At the r²SCAN level, TiU2O6 in P2/c shows an average discharge voltage to a 0.05 V cutoff vs. Li metal of 0.33 V, a lithium storage capacity with a lower cutoff voltage of 0.05 V of 519 mAh/g and a relative volume change upon reaction with lithium down to 0.05 V of 74 %.